tulameenite (CuPt2Fe) was studied in r2SCAN with spin–orbit coupling, where its magnetic anisotropy constant equals -4.04 MJ/m³ and its magnetic anisotropy energy equals -1.4 meV per magnetic atom.
Within PET-OMat-S (machine-learned potential), Cu2Co5 (space group Immm) is found to have a volume of 11 Å³/atom.
The (10-12) face of ZnAgLaAs2 (space group P3m1) (outermost layer As, subsurface Zn, from the bulk band edges) was studied in r²SCAN, where its surface electron affinity equals 3.7 eV.
Within r2SCAN+U and HSE06, potassium hexafluorocobaltate(III) (space group C2/m) is found to have a highest polar longitudinal frequency of 556 cm-1.
AuSbSe (space group Pca21) was studied in HSE06, where its computed layer band gap equals 1.81 eV.
a Ti4O5(001) [I4/m]/InGaSb2(100) [P-4m2] [zincblende (110)] Schottky contact was studied in r2SCAN+rVV10 with HSE06 band edges (remark: this method failed a lab check: a barrier's change between two metals on one substrate), where its electron barrier equals 0.02 eV and its hole barrier equals 0.09 eV.
Within r²SCAN, a film, in (110) orientation, of RhW (thickness ≈ 8 Å, indexed as {100} in the underlying cubic cell, Ir substituted for the outermost Rh) is found to have a density of states within about 0.2 eV of the Fermi level of 0.945 states/eV per atom.
BaH4I2O10·2H2O (space group C2/c) was studied in r²SCAN, where its field gradient Vzz (Ba) equals 5.21 ×10²¹ V/m², its field gradient's asymmetry (Ba) equals 0.28, its quadrupole coupling size (Ba) equals 29.7 MHz, its highest NQR line (Ba) equals 15.1 MHz, its field gradient Vzz (I) equals -12.7 ×10²¹ V/m² and its field gradient's asymmetry (I) equals 0.62.